We ran r²SCAN on Co4SnSb12 (Im-3) and found that its spin polarisation of the current, negative for the minority spin is 0.00 %, its lowest plasma frequency of any direction is 2.88 eV, its highest plasma frequency of any direction is 2.88 eV, its resistivity times mean free path is 28.2 10⁻¹⁶ Ω m², its resistivity times mean free path, along the best axis is 28.2 10⁻¹⁶ Ω m² and its resistivity times mean free path, along the worst axis is 28.2 10⁻¹⁶ Ω m².
When Cs4B9S9 (P-1) is calculated with HSE06, the electronic permittivity is 3.29, the refractive index is 1.82, the birefringence is 0.068, the reflectance below the gap is 0.084 and the electronic polarisability is 56.3 Å³ per formula unit.
We ran r²SCAN+rVV10 on SrHgSiS4 (Ama2) and found that its mean Bader basin volume (Sr) is 19.2 Å³, its mean Bader basin volume (Hg) is 23.4 Å³, its mean Bader basin volume (Si) is 5.6 Å³ and its mean Bader basin volume (S) is 29.5 Å³.
When Ru5Cu (P-62m) is calculated with PBEsol, the lowest optical phonon at the zone centre (negative if imaginary) is 162.3 cm⁻¹, the resistivity from phonons at 300 K (in the basal plane) is 26.84 μΩ cm, the resistivity from phonons at 300 K (along c) is 21.34 μΩ cm, the electron-phonon coupling constant λ is 0.411 and the electrons' mean free path at 300 K is 4.552 nm.
When double perovskite Sr2CrOsO6 (R-3) is calculated with r²SCAN+U, the calculated least direct gap is 1.77 eV and the calculated band gap with spin-orbit coupling is 0.83 eV.
When Nb2Cr3Ga (R-3m) is calculated with r²SCAN, the mean Bader basin volume (Nb) is 15.3 Å³, the mean Bader basin volume (Cr) is 12.9 Å³ and the mean Bader basin volume (Ga) is 14.8 Å³.
When NiVSe4 (P2/m) is calculated with r²SCAN+rVV10, the plasma frequency is 2.48 eV, the rms Fermi velocity is 3.59 ×10⁵ m/s, the resistivity times mean free path is 30.7 ×10⁻¹⁶ Ω m², the lowest plasma frequency is 1.77 eV, the highest plasma frequency is 2.94 eV and the resistivity times mean free path along best axis is 22.6 ×10⁻¹⁶ Ω m².
We ran r²SCAN+SOC on K6CdTe4 (P6_3mc) and found that its valence spin splitting is 8 meV, its valence spin splitting coefficient α is 0.14 eV Å and its conduction spin splitting is 0.00 meV.
When Ba3GeO(010) with a GaP(100) overlayer is calculated with r²SCAN+rVV10, the work of separation is 1.35 J/m² and the shortest distance across is 1.84 Å.
When Co2IrO6 (P42/mnm) is calculated with r²SCAN, the Neel temperature is 53 K, the mean field temperature is 78 K, the Curie Weiss temperature is -27 K, the magnon bandwidth is 205 meV and the fastest magnon speed is 26 km/s.
When the (100) surface of HgTe (F-43m) (ending in half a plane of Hg over Te) is calculated with r²SCAN+rVV10, the outer atoms move out from slab middle (Hg) is -1.42 Å.
We ran r²SCAN+U on CeU2O6 (Immm) and found that its sunlight absorbed by an opaque piece is 83 %, its daylight through a 10 nm film is 88 % and its mean interband ε2 from 800 to 2500 nm is 2.0.